Computed values

compound  symmetry  case  functional  remark  result
C6H5Cu2N5  #14  N-site vacancy, 4e (0.36, 0.67, 0.88)  DD-RSH-CAM  -  transition level ε(+/0) measured from the VBM 1.13 eV; transition level ε(+/0) measured down from the CBM 3.75 eV; transition level ε(0/-) measured from the VBM 3.61 eV; transition level ε(0/-) measured down from the CBM 1.28 eV
SiSe2  #14  native Si interstitial  r2SCAN+rVV10 with HSE06 band edges  -  transition level ε(2+/+) measured from the VBM 0.77 eV; transition level ε(2+/+) measured down from the CBM 2.32 eV; transition level ε(+/0) measured from the VBM 0.92 eV; transition level ε(+/0) measured down from the CBM 2.16 eV; transition level ε(0/-) measured from the VBM 2.27 eV; transition level ε(0/-) measured down from the CBM 0.82 eV
monoclinic HfO2  #14  In–Ba complex (In_Hf–Ba_Hf)  r2SCAN meta-GGA  the host may rearrange around Ba_Hf–In_Hf(0); the host may rearrange around Ba_Hf–In_Hf(-1)  transition level ε(0/-) measured from the VBM 0.24 eV
La3ONS2  #12  C on the O site  DD-RSH-CAM  further charges may be stable  transition level ε(4+/2+) measured from the VBM 2.17 eV; transition level ε(4+/2+) measured down from the CBM 1.24 eV; transition level ε(2+/+) measured from the VBM 2.62 eV; transition level ε(2+/+) measured down from the CBM 0.80 eV; transition level ε(+/2-) measured from the VBM 2.75 eV; transition level ε(+/2-) measured down from the CBM 0.66 eV
Al7BN8  #8  native Al interstitial  r2SCAN with HSE06 band edges  -  transition level ε(3+/2+) measured from the VBM 2.09 eV; transition level ε(3+/2+) measured down from the CBM 2.99 eV; transition level ε(2+/+) measured from the VBM 3.56 eV; transition level ε(2+/+) measured down from the CBM 1.53 eV; transition level ε(+/0) measured from the VBM 4.25 eV; transition level ε(+/0) measured down from the CBM 0.83 eV
CaWO4  #88  Ca-on-W antisite defect  r2SCAN with HSE06 band edges  further charges may be stable  transition level ε(0/-) measured from the VBM 2.08 eV; transition level ε(0/-) measured down from the CBM 3.60 eV; transition level ε(-/2-) measured from the VBM 2.49 eV; transition level ε(-/2-) measured down from the CBM 3.19 eV; transition level ε(2-/4-) measured from the VBM 2.73 eV; transition level ε(2-/4-) measured down from the CBM 2.95 eV
AgBi4F13  I-4  Zr on Bi's site  r2SCAN with HSE06 band edges  -  transition level ε(+/0) measured from the VBM 4.12 eV; transition level ε(+/0) measured down from the CBM 1.54 eV
epsilon-MoO3  -  Ho on the Mo site  HSE06 hybrid DFT  4f levels left out  transition level ε(0/-) measured from the VBM 2.31 eV; transition level ε(0/-) measured down from the CBM 1.23 eV; transition level ε(-/3-) measured from the VBM 2.65 eV; transition level ε(-/3-) measured down from the CBM 0.89 eV
Hf2N2Se  #194  N-on-Se antisite defect  r2SCAN with HSE06 band edges  -  transition level ε(0/-) measured from the VBM 0.01 eV; transition level ε(0/-) measured down from the CBM 1.46 eV
stannite-type Cu2CdSnSe4  -  interstitial H  HSE06 hybrid DFT  -  transition level ε(+/0) measured from the VBM 0.61 eV; transition level ε(+/0) measured down from the CBM 0.00 eV
θ-Al2O3  -  vacancy–Hf complex (V_Al–Hf_Al)  r2SCAN meta-GGA  at or just beyond a band edge in HSE06  transition level ε(2-/3-) measured from the VBM 5.82 eV
Y3O4Br  #63  Br-on-O antisite defect, Wyckoff 4c, x = 0, y = 0.57, z = 0.25  DD-RSH-CAM  further charges may be stable  transition level ε(+/0) measured from the VBM 6.10 eV; transition level ε(+/0) measured down from the CBM 1.09 eV; transition level ε(0/-) measured from the VBM 6.38 eV; transition level ε(0/-) measured down from the CBM 0.81 eV
Cu2MgSiS4  Pmn21  Er on Cu's site  HSE06 hybrid DFT  4f levels left out  transition level ε(2+/0) measured from the VBM 1.67 eV; transition level ε(2+/0) measured down from the CBM 1.39 eV; transition level ε(0/2-) measured from the VBM 2.57 eV; transition level ε(0/2-) measured down from the CBM 0.49 eV
Ruddlesden–Popper Nd2Ti2O5S2  -  N on the O site, Wyckoff position 8g (0, 0.5, 0.1)  DD-RSH-CAM  further charges may be stable; 4f levels left out  transition level ε(+/-) measured from the VBM 0.15 eV; transition level ε(+/-) measured down from the CBM 2.60 eV
α-quartz SiO2  -  C–B complex (C_Si–B_Si)  PBE0  -  transition level ε(0/-) measured from the VBM 3.46 eV
Ag2Ta4O11  #167  native Ag interstitial  HSE06 hybrid DFT  further charges may be stable  transition level ε(2+/+) measured from the VBM 0.55 eV; transition level ε(2+/+) measured down from the CBM 3.58 eV; transition level ε(+/-) measured from the VBM 3.97 eV; transition level ε(+/-) measured down from the CBM 0.16 eV
MgCd2ZnSe4  #82  Al on the Zn site  r2SCAN+rVV10 with HSE06 band edges  -  transition level ε(+/0) measured from the VBM 2.20 eV; transition level ε(+/0) measured down from the CBM 0.03 eV
CsTmZnTe3  #63  Cs-site vacancy  r2SCAN+rVV10 with HSE06 band edges  4f levels left out  transition level ε(0/-) measured from the VBM 0.05 eV; transition level ε(0/-) measured down from the CBM 2.04 eV
Mg4ZnSe5  #160  Zn-on-Se antisite defect, site 3a: 0 0 0.95  DD-RSH-CAM  further charges may be stable  transition level ε(2+/0) measured from the VBM 2.82 eV; transition level ε(2+/0) measured down from the CBM 1.18 eV; transition level ε(0/-) measured from the VBM 3.80 eV; transition level ε(0/-) measured down from the CBM 0.21 eV
monoclinic ZrO2  -  oxygen divacancy (V_O–V_O)  PBE0  -  transition level ε(4+/3+) measured from the VBM 3.70 eV; transition level ε(3+/2+) measured from the VBM 3.91 eV; transition level ε(2+/+) measured from the VBM 4.13 eV; transition level ε(+/0) measured from the VBM 4.43 eV; transition level ε(0/-) measured from the VBM 5.14 eV; transition level ε(-/2-) measured from the VBM 5.42 eV
zinc-blende SiGe  -  Si-site vacancy, alloy with ordered site occupancy  r2SCAN meta-GGA  -  transition level ε(+/0) measured from the VBM 0.04 eV; transition level ε(0/-) measured from the VBM 0.22 eV; transition level ε(-/2-) measured from the VBM 0.65 eV; transition level ε(2-/3-) measured from the VBM 0.86 eV
Ba2GeP2  #14  S on the P site, 4e (0.24, 0.6, 0.66)  DD-RSH-CAM  further charges may be stable  transition level ε(+/-) measured from the VBM 0.90 eV; transition level ε(+/-) measured down from the CBM 0.12 eV
pre-perovskite PbTiO3  -  Ti-on-Pb antisite defect  r2SCAN with HSE06 band edges  further charges may be stable  transition level ε(2+/+) measured from the VBM 2.87 eV
InNbO4  #12  Nb-site vacancy  HSE06 hybrid DFT  -  transition level ε(2-/3-) measured from the VBM 3.08 eV; transition level ε(2-/3-) measured down from the CBM 1.98 eV; transition level ε(3-/5-) measured from the VBM 3.17 eV; transition level ε(3-/5-) measured down from the CBM 1.88 eV
double perovskite Ba2InNbO6  -  O-site vacancy  DD-RSH-CAM  -  transition level ε(-/2-) measured from the VBM 5.38 eV; transition level ε(-/2-) measured down from the CBM 0.89 eV
alpha-ZnP2  #96  C on the P site, Wyck. 8b, frac. coords. 0.01 0.02 0.37  r2SCAN with HSE06 band edges  -  transition level ε(0/-) measured from the VBM 0.54 eV; transition level ε(0/-) measured down from the CBM 1.61 eV
Cu2CdGeSeS3  #8  Nd on the Cd site  r2SCAN with HSE06 band edges  4f levels left out  transition level ε(+/0) measured from the VBM 1.40 eV; transition level ε(+/0) measured down from the CBM 0.01 eV